{"compound": "FeIr5", "space_group": "Cmmm", "method": "DFT (r2SCAN)", "hull distance [meV/atom]": 22, "cohesive energy Ec [eV per atom]": 6.78, "N(EF) [per eV per atom]": 0.77, "bare Sommerfeld coefficient [mJ/(mol K²)]": 10.92, "density ρ [g/cm³]": 20.22, "formation energy with SOC [eV per atom]": -0.068}
{"compound": "CuAu-ordered AlCuSe₂", "space_group": "P4̄m2", "method": "DFT (r2SCAN)", "mean linear expansion coefficient α at 300 K [ppm/K]": 7.752, "heat-capacity-weighted average of the mode Grüneisen parameters at 300 K": 0.962, "heat capacity Cp at 300 K [J/(mol K)]": 92.40, "standard entropy at 298.15 K [J/(mol K)]": 132.56}
{"compound": "Sr6Mg23Bi", "space_group": "Fm-3m", "method": "r2SCAN, quasi-harmonic to first order, at constant pressure, with the electrons' part, if any", "heat capacity at constant pressure at 300 K (r2SCAN) [J/(mol K)]": 741}
{"compound": "YCe₂LaN₄", "space_group": "P2/m", "method": "DFT (r2SCAN)", "hull distance [meV/atom]": 26, "cohesive energy Ec [eV per atom]": 6.09, "N(EF) [per eV per atom]": 0.47, "bare Sommerfeld coefficient [mJ/(mol K²)]": 8.88, "density ρ [g/cm³]": 7.13}
{"compound": "CoAg₄", "space_group": "Ibam", "method": "PBEsol+DMFT", "electronic heat capacity coefficient [mJ/(mol K²)]": 100.85}
{"compound": "amorphous In71W16Mg13 oxide", "method": "r2SCAN+rVV10", "remark": "a learned potential made the glass", "vibrational entropy S_vib at 300 K [k_B per atom]": 2.61, "ZPVE [meV/atom]": 64.7}
{"compound": "LiRh3", "space_group": "Imm2", "method": "DFT (r2SCAN)", "hull distance [meV/atom]": 0.0, "cohesive energy Ec [eV per atom]": 4.61, "N(EF) [per eV per atom]": 0.80, "bare Sommerfeld coefficient [mJ/(mol K²)]": 7.52, "density ρ [g/cm³]": 9.91}
{"compound": "DyP", "space_group": "Fm3̄m", "method": "r2SCAN, quasi-harmonic to first order, at constant pressure, with the electrons' part, if any", "heat capacity at constant pressure at 300 K (r2SCAN) [J/(mol K)]": 46.8}